Li2Mo4O13 in P-1
functional: DFT (r2SCAN)
4d orbital population per Mo atom (occupied states): 3.4
band center ε_4d − E_VBM of occupied Mo states: -4.17 eV
2p orbital population per O atom (occupied states): 4.7
band center ε_2p − E_VBM of occupied O states: -2.58 eV

La₃Au₂In₉ in Immm, orthorhombic
functional: DFT (r2SCAN)
5s orbital population per In atom (occupied states): 1.1
E_F-referenced center of mass of the occupied In 5s partial DOS: -5.89 eV
5p orbital population per In atom (occupied states): 2.1
E_F-referenced center of mass of the occupied In 5p partial DOS: -3.07 eV

Co₂Si(P₂O₇)₂ in C2/c, monoclinic
functional: r2SCAN+U
3d orbital population per Co atom (occupied states): 7.2
band center ε_3d − E_VBM of occupied Co states: -2.26 eV
3p orbital population per Si atom (occupied states): 0.9
band center ε_3p − E_VBM of occupied Si states: -7.64 eV
3p orbital population per P atom (occupied states): 1.1
band center ε_3p − E_VBM of occupied P states: -6.59 eV

SrPt₂SnSb in P2₁/m, monoclinic
functional: DFT (r2SCAN)
5d orbital population per Pt atom (occupied states): 9.2
E_F-referenced center of mass of the occupied Pt 5d partial DOS: -3.55 eV
5s orbital population per Sn atom (occupied states): 1.5
E_F-referenced center of mass of the occupied Sn 5s partial DOS: -7.81 eV
5p orbital population per Sn atom (occupied states): 2.9
E_F-referenced center of mass of the occupied Sn 5p partial DOS: -3.37 eV

Sc₂Cu₆Al in P3̄m1, trigonal
functional: DFT (r2SCAN)
3d orbital population per Sc atom (occupied states): 1.9
E_F-referenced center of mass of the occupied Sc 3d partial DOS: -2.11 eV
3d orbital population per Cu atom (occupied states): 9.7
E_F-referenced center of mass of the occupied Cu 3d partial DOS: -3.32 eV
3p orbital population per Al atom (occupied states): 3.0
E_F-referenced center of mass of the occupied Al 3p partial DOS: -3.05 eV

C₁₅H₁₁BF₂N₂ in C2/c, monoclinic
functional: r2SCAN+rVV10
2p orbital population per C atom (occupied states): 2.8
band center ε_2p − E_VBM of occupied C states: -4.82 eV
1s orbital population per H atom (occupied states): 0.7
band center ε_1s − E_VBM of occupied H states: -6.24 eV
2p orbital population per B atom (occupied states): 1.1
band center ε_2p − E_VBM of occupied B states: -6.79 eV

La₂FeAgN in P4/mmm, tetragonal
functional: DFT (r2SCAN)
5d orbital population per La atom (occupied states): 2.1
E_F-referenced center of mass of the occupied La 5d partial DOS: -2.08 eV
4f orbital population per La atom (occupied states): 0.2
E_F-referenced center of mass of the occupied La 4f partial DOS: -2.06 eV
3d orbital population per Fe atom (occupied states): 6.5
E_F-referenced center of mass of the occupied Fe 3d partial DOS: -2.69 eV

Pd5PtBi2 in Pbam
functional: DFT (r2SCAN)
6p orbital population per Bi atom (occupied states): 3.0
E_F-referenced center of mass of the occupied Bi 6p partial DOS: -4.86 eV

Li2Mg2Rh2InGa in P-4m2
functional: DFT (r2SCAN)
4s orbital population per Ga atom (occupied states): 1.3
E_F-referenced center of mass of the occupied Ga 4s partial DOS: -6.80 eV
4p orbital population per Ga atom (occupied states): 2.7
E_F-referenced center of mass of the occupied Ga 4p partial DOS: -2.85 eV

Mg₆Ag₅Ga in Cmmm, orthorhombic
functional: DFT (r2SCAN)
4d orbital population per Ag atom (occupied states): 9.9
E_F-referenced center of mass of the occupied Ag 4d partial DOS: -5.45 eV
4s orbital population per Ga atom (occupied states): 1.7
E_F-referenced center of mass of the occupied Ga 4s partial DOS: -6.29 eV
4p orbital population per Ga atom (occupied states): 3.5
E_F-referenced center of mass of the occupied Ga 4p partial DOS: -2.72 eV

RhIr₅Ga₆ in Cmmm, orthorhombic
functional: DFT (r2SCAN)
4p orbital population per Ga atom (occupied states): 2.1
E_F-referenced center of mass of the occupied Ga 4p partial DOS: -5.63 eV

BaSn in I4₁/amd, tetragonal
functional: DFT (r2SCAN)
5p orbital population per Ba atom (occupied states): 6.0
E_F-referenced center of mass of the occupied Ba 5p partial DOS: -14.29 eV
5s orbital population per Sn atom (occupied states): 1.6
E_F-referenced center of mass of the occupied Sn 5s partial DOS: -7.10 eV
5p orbital population per Sn atom (occupied states): 3.5
E_F-referenced center of mass of the occupied Sn 5p partial DOS: -1.78 eV

AgBi₂SnSe₅ in Cmc2₁, orthorhombic
functional: r2SCAN+rVV10
4d orbital population per Ag atom (occupied states): 9.8
E_F-referenced center of mass of the occupied Ag 4d partial DOS: -3.77 eV
6s orbital population per Bi atom (occupied states): 1.9
E_F-referenced center of mass of the occupied Bi 6s partial DOS: -10.95 eV
6p orbital population per Bi atom (occupied states): 2.3
5s orbital population per Sn atom (occupied states): 1.6

CdSbP in C2, monoclinic
functional: r2SCAN+rVV10
3p orbital population per P atom (occupied states): 3.8
band center ε_3p − E_VBM of occupied P states: -3.38 eV

Pd₆Au₃Sb in P2₁/m, monoclinic
functional: DFT (r2SCAN)
4d orbital population per Pd atom (occupied states): 9.4
E_F-referenced center of mass of the occupied Pd 4d partial DOS: -2.52 eV
5d orbital population per Au atom (occupied states): 9.7
E_F-referenced center of mass of the occupied Au 5d partial DOS: -3.93 eV
5s orbital population per Sb atom (occupied states): 1.6
E_F-referenced center of mass of the occupied Sb 5s partial DOS: -10.23 eV

Ac3NpP2N8 in P-3m1
functional: DFT (r2SCAN)
6d orbital population per Ac atom (occupied states): 1.2
band center ε_6d − E_VBM of occupied Ac states: -3.38 eV
5f orbital population per Ac atom (occupied states): 0.4
band center ε_5f − E_VBM of occupied Ac states: -2.86 eV
6d orbital population per Np atom (occupied states): 1.8
band center ε_6d − E_VBM of occupied Np states: -4.81 eV